Simulation summary

Hg4SeTe3 (I-42m) by DFT-r2SCAN -> unit cell volume (16 atoms) 543.0 Å³
thorium dodecaboride (ThB12) (Fm-3m, No. 225) by SevenNet-0 (machine-learned potential) -> unit-cell volume 440.5 Å³, number of formula units Z 4